Simulation summary

Task: estimate the hybrid DFT (HSE06) result for interstitial tantalum (Ta_i) in Ta2O3(TeO3)2 in P21/c.
Answer: transition level above valence band (0/-1) 3.39 eV and transition level below conduction band (0/-1) 1.28 eV

Task: estimate the hybrid DFT (HSE06) result for a hydrogen interstitial (H_i) in BiSbTe3 in R3m.
Answer: transition level above valence band (+1/0) 0.64 eV and transition level below conduction band (+1/0) 0.00 eV

Task: estimate the r²SCAN with HSE06 band edges result for a lithium dopant on a strontium site (Li_Sr) in Sr2InTaO6 in C2/m.
Answer: transition level above valence band (0/-1) 1.06 eV and transition level below conduction band (0/-1) 4.67 eV

Q: What does r²SCAN with HSE06 band edges give for a carbon dopant on an oxygen site (C_O) in W2O3(PO4)2 in Pnma (site 4c at 0.33 0.25 0.52) (remark: further charges may be stable)?
A: The transition level above valence band (+2/+1) is 2.54 eV, the transition level below conduction band (+2/+1) is 1.42 eV, the transition level above valence band (+1/0) is 3.09 eV and the transition level below conduction band (+1/0) is 0.87 eV.

Task: estimate the hybrid DFT (HSE06) result for a hydrogen interstitial (H_i) in Cu2InAlS4 in I-42m.
Answer: transition level above valence band (+1/-1) 1.18 eV and transition level below conduction band (+1/-1) 0.58 eV

Q: What does DD-RSH-CAM give for N vacancy in Ca(SCN)2 in C2/c?
A: The transition level above valence band (+1/0) is 2.80 eV, the transition level below conduction band (+1/0) is 3.13 eV, the transition level above valence band (0/-2) is 3.94 eV, the transition level below conduction band (0/-2) is 2.00 eV, the transition level above valence band (-2/-3) is 5.11 eV and the transition level below conduction band (-2/-3) is 0.83 eV.

Task: estimate the hybrid DFT (HSE06) result for a selenium dopant on an oxygen site (Se_O) in a-Al2O3 (mean over sites) (remark: this method failed its lab check; a learned potential made the glass; the carrier often lies away from the defect; often metastable).
Answer: transition level above valence band (0/-1) 5.60 eV and transition level below conduction band (0/-1) -0.13 eV

Task: estimate the hybrid DFT (HSE06) result for N on O's site in double perovskite Ba2YSbO6 in Fm-3m.
Answer: transition level above valence band (+1/0) 1.24 eV, transition level below conduction band (+1/0) 4.48 eV, transition level above valence band (0/-1) 2.17 eV and transition level below conduction band (0/-1) 3.55 eV